Calculated properties

r2SCAN predicts that orthorhombic Mo₃MnB₃ in No. 63 has a C11 of 474 GPa, a C12 of 185 GPa, a C13 of 176 GPa, a C22 of 497 GPa, a C23 of 188 GPa and a C33 of 484 GPa. r2SCAN+U predicts that BiNiF5 in C2/c has a ΔE to next VB (same spin) of 0.33 eV. PBEsol predicts that BaSrZn6In in P3m1 has a density of states within about 0.4 eV of the Fermi energy of 0.483 states/eV per atom, a G_VRH of 14.52 GPa, a Hill Young's modulus EH of 39.58 GPa, a highest Γ-point phonon frequency of the simulation cell of 165.5 cm-1, a Poisson's ratio from the Hill-averaged bulk and shear moduli of 0.363 and a longitudinal acoustic velocity (polycrystalline average) of 3.262 km s⁻¹. r2SCAN predicts that the (111) surface plane of half-Heusler MgAuSn has a surface formation energy of 0.85 J m⁻². MACE-MPA-0 (machine-learned potential) gives rhombohedral GdGa₃O₆ in No. 146 a G_VRH of 59.77 GPa, a Hill Young's modulus EH of 159.0 GPa, a highest Γ-point phonon frequency of the simulation cell of 641.2 cm-1, an E_mix (ref. Ga₂O₃ and Gd₂O₃, both R3̄c) of 57.85 meV per atom, a Poisson's ratio from the Hill-averaged bulk and shear moduli of 0.330 and a longitudinal acoustic velocity (polycrystalline average) of 5.843 km s⁻¹. r2SCAN+rVV10 gives orthorhombic K₂NaSb in No. 63 a formation enthalpy of -0.52 eV atom⁻¹. HSE06 + SOC predicts that conduction-band electrons in cubic In₇RhGeO₈ in No. 216 has a Seebeck coefficient (1e+18 cm⁻³ doping, 900 K) of -439 μV K⁻¹, a Seebeck coefficient (1e+19 cm⁻³ doping, 900 K) of -247 μV K⁻¹ and a Seebeck coefficient (1e+20 cm⁻³ doping, 900 K) of -94 μV K⁻¹. r2SCAN shifted to the HSE06 gap gives trigonal Cs₃NaAg₂F₉ in No. 164 a calculated onset–gap separation (E_onset − E_gap) of 0.06 eV, an E_onset (direct absorption, α = 10/μm) of 1.22 eV, an optical absorption coefficient for vertical transitions at a wavelength of 589 nm of 43 per μm and an ideal solar conversion efficiency of a 0.5 micron thick PV cell without phonon-assisted absorption of 29.7 %. r2SCAN+rVV10 with HSE06 band edges predicts that the point defect Te_Mo in monoclinic In₂MoO₄(TeO₃)₂ in No. 14 (remark: further charges may be stable) has a zero-phonon transition energy for hole capture by the q = -2 defect of 2.25 eV, a crossing-point barrier for nonradiative multiphonon hole capture by the center in charge state -2 of 0.23 eV and an emission FWHM at 300 K for hole capture in charge state -2 of 0.62 eV. r2SCAN+rVV10 shifted to the HSE06 gap predicts that monoclinic CeBrCl₃ in No. 12 has a long-wavelength limit of the optical refractive index n∞ of 2.35, an electronic contribution to the dielectric constant of 5.50, a RI at 589 nm of 3.17, a Δn(λ → ∞) of 0.227, a birefringence at 589 nm of 0.609 and an E_onset (direct absorption, α = 1/μm) of 1.90 eV. r2SCAN with HSE06 band edges gives the point defect Caᵢ in rhombohedral CaZr(SO₄)₃ in No. 161 (remark: further charges may be stable) an ε(1+/2+) − Ev of 4.38 eV and an Ec − ε(1+/2+) of 1.52 eV. HSE06 predicts that orthorhombic caesium tribromide (CsBr₃) in No. 62 has a calculated min. direct gap of 3.36 eV and a calculated fundamental gap including spin–orbit effects of 3.19 eV. HSE06 predicts that the point defect Ca_Al in monoclinic Ca₃AlN₃ in No. 14 has an ε(2+/3+) − Ev of 0.42 eV, an Ec − ε(2+/3+) of 3.22 eV, an acceptor ionization energy (1-/0) of 0.65 eV and an Ec − ε(1-/0) of 2.99 eV. r2SCAN shifted to the HSE06 gap gives orthorhombic CaZn₂Ti₂O₇ in No. 44 a refractive index along the a axis at 589 nm of 2.14, a refractive index nb at 589 nm of 2.06 and a c-axis refractive index at 589 nm of 2.06. r2SCAN+U shifted to the HSE06 gap gives CaLaFeWO6 in P1 a principal refractive index at 589 nm (46° from a) of 2.38, a refractive index n for 589 nm light polarised at 21° to the c axis of 2.47 and a refractive index for 589 nm light polarised at an angle of 47° to the b-axis of 2.55. PBEsol gives monoclinic TlAsF₄ in No. 5 a total (electronic + ionic) dielectric constant of 13.5.